DFT results

Task: estimate the DFT (r2SCAN) result for Tm2Na2B2TeO10 (P21/c).
Answer: rms displacement along one axis at 298 K (Na) 0.126 Å, rms displacement along one axis at 298 K (Tm) 0.064 Å, rms displacement along one axis at 298 K (B) 0.075 Å, rms displacement along one axis at 298 K (Te) 0.059 Å and rms displacement along one axis at 298 K (O) 0.086 Å

Q: What does r²SCAN+U+rVV10 give for CoAg2Cl4 (I-42m)?
A: The Curie temperature is 1.7 K, the mean field temperature is 2.6 K, the Curie Weiss temperature is 2.6 K, the magnon bandwidth is 1.3 meV, the spin wave stiffness is 1.8 meV Å² and the exchange stiffness is 0.01 pJ/m.

Q: What does r²SCAN+rVV10 give for Ga5AgSe8 (P-42m)?
A: The electron density of states mass is 0.17 m_e, the effective density of conduction states at 300 K is 1.7e+18 per cm³, the distance to the next conduction band is 0.69 eV, the hole mass is 0.98 m_e, the hole density of states mass is 3.6 m_e and the effective density of valence states at 300 K is 1.7e+20 per cm³.

Q: What does DFT (LDA) give for CuZr2As4 (P-4m2)?
A: The elastic constant C33 is 145.1 GPa, the elastic constant C44 is 71.45 GPa, the Poisson's ratio (Hill average) is 0.297, the longitudinal speed of sound in a polycrystal is 5.286 km/s, the transverse speed of sound in a polycrystal is 2.839 km/s and the elastic Debye temperature is 362.6 K.

Task: estimate the DFT (r2SCAN) result for CuSc2SeS3 (R-3m).
Answer: electrons per atom (filled shells, Cu 3d) 9.6, band centre from the Fermi level (filled shells, Cu 3d) -1.77 eV, electrons per atom (filled shells, Sc 3d) 1.6, electrons per atom (filled shells, Se 4p) 4.7, band centre from the Fermi level (filled shells, Se 4p) -2.08 eV and electrons per atom (filled shells, S 3p) 4.8

Q: What does r²SCAN+rVV10 give for cubic actinium(111) deposited on monoclinic strontium dialuminate (100) (remark: this method failed a lab check: work of separation)?
A: The work of separation is 1.15 J/m².

Q: What does DFT (r2SCAN) give for ZrCuFrS3 (Cmcm)?
A: The energy above hull is 0.0 meV/atom, the density is 5.29 g/cm³ and the formation energy with spin-orbit coupling is -1.472 eV/atom.

Q: What does DFT (r2SCAN) give for a configurationally random alloy of Cr2Ga0.5Al0.5C (P63/mmc)?
A: The mean nearest neighbour distances (Cr–Ga) is 2.71 Å, the mean nearest neighbour distances (Cr–Al) is 2.71 Å, the mean nearest neighbour distances (Ga–Ga) is 2.97 Å, the mean nearest neighbour distances (Ga–Al) is 2.94 Å and the mean nearest neighbour distances (Al–Al) is 2.93 Å.

Task: estimate the r²SCAN+rVV10 with HSE06 band edges result for interstitial H in α-SnSe (Pnma) (in the growth that favours it most).
Answer: formation energy with Fermi level at valence band top (charge +1) 1.03 eV and formation energy with Fermi level at valence band top (charge -1) 2.88 eV

Task: estimate the r²SCAN+rVV10 with HSE06 band edges result for P42/mnm MoO2(100) on P63mc AlN(11-20) (remark: this method failed a lab check: a barrier's change between two metals on one substrate).
Answer: electron barrier 3.41 eV and hole barrier 2.23 eV

Q: What does PET-MAD-S 1.6 (machine-learned potential) give for TiHfYKO6 (F-43m) (at a pressure of 8 GPa)?
A: The volume is 12.0 Å³ per atom.

Task: estimate the r²SCAN+rVV10 result for amorphous Si61Ga39 oxide (remark: a learned potential made the glass; the cells have voids).
Answer: harmonic heat capacity (100 K) 0.244 J/(g K), harmonic heat capacity (150 K) 0.366 J/(g K), harmonic heat capacity (200 K) 0.466 J/(g K), harmonic heat capacity (250 K) 0.548 J/(g K), harmonic heat capacity (300 K) 0.615 J/(g K) and harmonic heat capacity (400 K) 0.714 J/(g K)

Task: estimate the r²SCAN+rVV10 result for amorphous Si62H38 (ρ = 1.868 g/cm³) (remark: a learned potential made the glass; this method failed its lab check; its conductivities tend to be low).
Answer: Allen-Feldman thermal conductivity (100 K) 0.302 W/(m K), Allen-Feldman thermal conductivity (150 K) 0.381 W/(m K), Allen-Feldman thermal conductivity (200 K) 0.431 W/(m K), Allen-Feldman thermal conductivity (250 K) 0.463 W/(m K), Allen-Feldman thermal conductivity (400 K) 0.510 W/(m K) and Allen-Feldman thermal conductivity (500 K) 0.523 W/(m K)

Q: What does DFT (r2SCAN) give for Y3Au4Si4 (Immm)?
A: The states at the Fermi level is 0.19 per eV per atom.

Q: What does hybrid DFT (HSE06) give for Bi2Ag5O6 (P-31m)?
A: The calculated band gap is 0.00 eV.

Q: What does DFT (r2SCAN) give for Sc4Mg3Ni (P4/mmm)?
A: The absorption of a small sphere in water (400 to 700 nm) is 24 μm²/μm³ and the absorption of a small sphere in water (700 to 1350 nm) is 6.7 μm²/μm³.

Q: What does r²SCAN+rVV10 give for C10H14N2O8P2Zn2 (P21/c)?
A: The electron mass (along b) is 4.1 m_e and the electron mass (along c) is 13 m_e.

Task: estimate the DFT (r2SCAN) result for Cu3AlO6 (Pmma) (remark: the magnetic order is undecided).
Answer: largest atomic moment 0.70 μB, magnetisation 0.17 T, size of the spin polarisation at Fermi level 32 % and lead of parallel spins over the best other order 0.0 meV per magnetic atom

Task: estimate the r²SCAN+rVV10 result for tetragonal niobium arsenide (101) deposited on orthorhombic zinc orthostannate (010) [spinel (110)] (remark: this method failed a lab check: work of separation).
Answer: work of separation 2.58 J/m²

Q: What does r²SCAN + spin-orbit coupling give for holes in the valence band of thallium hexafluoroantimonate (R-3m)?
A: The highest power factor over relaxation time (300 K) is 24 ×10¹⁰ W/(m K² s), the highest power factor over relaxation time (600 K) is 33 ×10¹⁰ W/(m K² s) and the highest power factor over relaxation time (900 K) is 36 ×10¹⁰ W/(m K² s).

Task: estimate the r²SCAN+rVV10 result for C19H15O2P (P-1).
Answer: mean electron mass 12.00 electron masses

Q: What does DFT (r2SCAN) give for BeHoKF6 (P21/m)?
A: The highest phonon frequency is 934 cm-1, the highest longitudinal phonon frequency at gamma is 934 cm-1, the mean phonon frequency is 311 cm-1, the Debye temperature of the mean phonon frequency is 596 K, the widest phonon gap is 149 cm-1 and the zero point energy is 57.8 meV/atom.

Task: estimate the r²SCAN+rVV10 with HSE06 band edges result for cubic germanium telluride (100) covered by orthorhombic potassium cuprate(III) (010).
Answer: valence offset (film less substrate) -0.94 eV and conduction offset (film less substrate) 1.72 eV

Task: estimate the r²SCAN+rVV10 result for CuBa (P63/mmc).
Answer: shear modulus 8 GPa and Young's modulus 20 GPa

Task: estimate the G0W0 with spin-orbit coupling result for beta′-arsenic telluride.
Answer: calculated band gap 0.54 eV
In the lab, As2Te3 (monoclinic, C2/m) shows a band gap of 1.0 eV (0 K).

Task: estimate the DFT (r2SCAN) result for Ti2RuCu (P4/mmm).
Answer: density 7.505 g/cm³, mean distance to the nearest neighbour 2.650 Å, lattice constant a 3.066 Å, lattice constant c 18.38 Å and mean distance from the Ti site to its 14 nearest neighbours 2.831 Å

Task: estimate the hybrid DFT (HSE06) result for MgSm2Ge2 (P4/mbm) (remark: 4f levels left out).
Answer: calculated band gap 0.00 eV

Q: What does DFT (r2SCAN) give for selenium dioxide (Cc)?
A: The powder d is 4.53 pm/V, the largest d with pump and harmonic polarised alike is 10.9 pm/V and the Miller ratio is 0.287 pm/V.

Task: estimate the DFT (r2SCAN) result for the (110) facet of fergusonite lutetium niobate (terminated by LuO over O).
Answer: surface energy 1.26 J/m²

Task: estimate the r²SCAN + spin-orbit coupling result for conduction electrons in NASICON-type silver titanium phosphate (remark: The electrons are so heavy that they may hop rather than move in bands, which the calculation assumes).
Answer: highest power factor over relaxation time (300 K) 3.2 ×10¹⁰ W/(m K² s), highest power factor over relaxation time (600 K) 5.9 ×10¹⁰ W/(m K² s) and highest power factor over relaxation time (900 K) 6.6 ×10¹⁰ W/(m K² s)

Q: What does rVV10 give for a two-dimensional (2D) nanosheet of niobium disulfide (P-6m2) (3-layer stack)?
A: The density of states within about 0.2 eV of the Fermi level is 0.955 states/eV per atom.

Q: What does PBEsol+DMFT at 600 K with a fixed double counting give for V3Nb2Sb4 (C2/m) (double counting: fixed, bands: pbesol, kelvin: 600)?
A: The magnetic ions' share of the states at the poorer edge of the gap by DMFT, taken as 0 if there is no gap or a wide band sets it is 0.00 %.